DFT results

## BaW2O4(PO4)2 (P2_1/c)
DFT-r2SCAN results
volume: 13.6 Å³ per atom

## LaAuZn (Pnma)
PET-OMAD-S (machine-learned potential) results
remark: doubtful: it relaxed to a cell whose proportions differ from the given one's by over 8%
volume: 21.9 Å³ per atom

## CaClI (C2/m), P = 2 GPa
r2SCAN+D3(BJ) results
volume: 31.2 Å³ per atom

## CsRbAu2 (P4/mmm)
r2SCAN+D3(BJ) results
volume: 35.2 Å³ per atom

## ZrTiPd2Si2 (R3m)
r2SCAN-L results
volume: 17.8 Å³ per atom

## Sc4Co (P-1)
vdW-DF3-opt1 results
volume: 19.9 Å³ per atom

## Na4Sc3VO8 (R-3m)
r2SCAN+U results
volume: 11.3 Å³ per atom

## Ta2WTiC4 (Amm2)
PET-OMat-S (machine-learned potential) results
volume: 11.1 Å³ per atom

## Ni3PtGa3Al (R3)
DFT-r2SCAN results
volume: 12.9 Å³ per atom

## Ni2Rh2O5 (Pba2)
r2SCAN+U results
volume: 10.1 Å³ per atom

## La2IrIn (Cmcm)
DFT-r2SCAN results
volume: 29.1 Å³ per atom

## ScAsTe (Pnma)
DFT-r2SCAN results
volume: 22.5 Å³ per atom

## OF (C2)
rev-vdW-DF2 results
volume: 15.6 Å³ per atom

## CuAuF6 (R-3)
DFT-r2SCAN results
volume: 13.0 Å³ per atom

## La3ZnSn (C2/m)
DFT-r2SCAN results
volume: 31.0 Å³ per atom

## CuPt-ordered GaAlAs2 (R3m)
GFN1-xTB (tight binding) results
volume: 22.8 Å³ per atom

## HfZrIn (P4/nmm)
DFT-PBEsol results
volume: 22.4 Å³ per atom

## Sr2RuFeO6 (C2/m), +0.5% strain applied along the [100] axis
DFT-r2SCAN results
volume: 12.1 Å³ per atom

## Tl2PdAs2Se5 (P-1)
r2SCAN+rVV10 results
volume: 27.4 Å³ per atom

## B23C18N23 (Cm)
DFT-r2SCAN results
volume: 9.3 Å³ per atom

## NaAg(NO3)2 (C2/c)
DFT-r2SCAN results
volume: 12.7 Å³ per atom

## WRh (Pmma)
DFT-r2SCAN results
volume: 14.6 Å³ per atom

## Lu2NbVO8 (I-4m2)
SCAN+rVV10 results
volume: 13.2 Å³ per atom

## BiInTe3 (P21/m)
r2SCAN+rVV10 results
volume: 39.0 Å³ per atom